DFT results

crystal	symmetry	method	result
monoclinic magnesium titanium oxide (MgTiO3)	C2/m, no. 12	DFT-LDA	conventional cell volume (Z = 4) 222.2 Å³
tetragonal palladium zinc phosphide (Pd5ZnP)	P4/mmm, no. 123	vdW-DF3-opt1	conventional cell volume 102.5 Å³; number of formula units Z 1
β-Mo2N	-	r2SCAN meta-GGA	conventional cell volume 143.8 Å³; number of formula units Z 4
orthorhombic zirconium palladium phosphide (ZrPdP)	Pnma, no. 62	r2SCAN meta-GGA	conventional cell volume (12 atoms) 191.0 Å³; volume per atom 15.92 Å³
rhombohedral YZnPSe	R-3m, no. 166	rev-vdW-DF2	conventional cell volume (hexagonal axes, Z = 6) 552.4 Å³
monoclinic barium cadmium aluminum oxide (Ba2CdAl2O6)	C2/m, no. 12	MACE-MPA-0 (machine-learned potential)	conventional cell volume 361.5 Å³; number of atoms in the cell 22; volume per atom 16.43 Å³
hexagonal zinc selenide (ZnSe)	P6_3/mmc, no. 194	PET-MAD-S 1.6 (machine-learned potential)	conventional cell volume 90.22 Å³; number of atoms in the cell 4
monoclinic intermetallic Ba3SrAu4Sn2	C2, no. 5	r2SCAN meta-GGA	conventional cell volume (20 atoms) 595.2 Å³; volume per atom 29.76 Å³
hexagonal scandium sulfide (ScS)	P6_3/mmc, no. 194	r2SCAN meta-GGA	conventional cell volume (8 atoms) 142.0 Å³; volume per atom 17.75 Å³
rhombohedral CdZnSSe	R3m, no. 160	PET-OMAD-S (machine-learned potential)	conventional cell volume (hexagonal axes, 12 atoms) 282.2 Å³
trigonal manganese cobalt germanide (MnCo3Ge2)	P-3m1, no. 164	r2SCAN meta-GGA	conventional cell volume (12 atoms) 140.9 Å³; volume per atom 11.74 Å³
tetragonal intermetallic Co4Pd6Pt4Be	I4/mmm, no. 139	r2SCAN meta-GGA	conventional cell volume (30 atoms) 405.6 Å³
ilmenite LiNbO3	-	r2SCAN meta-GGA	conventional cell volume (hexagonal axes, Z = 6) 334.2 Å³; volume per atom 11.14 Å³
tetragonal ZrAl3	-	r2SCAN meta-GGA	conventional cell volume 275.2 Å³; number of atoms in the cell 16; volume per atom 17.20 Å³
tetragonal zinc indium gallium telluride (ZnInGaTe4)	I-4, no. 82	HSE06+D3	conventional cell volume 423.8 Å³; number of formula units Z 2
YInN2	Imm2	SevenNet-0 (machine-learned potential)	conventional cell volume 447.0 Å³; number of formula units Z 8; volume per atom 13.97 Å³
hexagonal intermetallic Zr6FeGaSn	P-6, no. 174	DFT (PBEsol)	conventional cell volume 179.0 Å³; number of atoms in the cell 9
cubic Cu	Fm-3m, no. 225	WC	conventional cell volume 46.01 Å³; number of atoms in the cell 4
triclinic calcium silver iodide (Ca3Ag4I10)	P-1, no. 2	r2SCAN meta-GGA	conventional cell volume (Z = 2) 1345 Å³
tetragonal strontium cobalt nitride (SrCoN)	I4/mmm, no. 139	r2SCAN meta-GGA	conventional cell volume 433.7 Å³; number of formula units Z 8
tetragonal MgTeO4	I-4, no. 82	DFT (PBEsol)	conventional cell volume (Z = 2) 264.4 Å³
monoclinic ZrTiSe2S2	P2/m, no. 10	r2SCAN+rVV10	conventional cell volume 134.8 Å³; number of formula units Z 1
rhombohedral lead selenide (PbSe)	R3m, no. 160	DFT (PBEsol)	conventional cell volume (hexagonal axes) 614.6 Å³; number of formula units Z 9; volume per atom 34.15 Å³
orthorhombic scandium indium nitride (Sc5InN6)	Pmmm, no. 47	SevenNet-0 (machine-learned potential)	conventional cell volume 140.5 Å³; number of atoms in the cell 12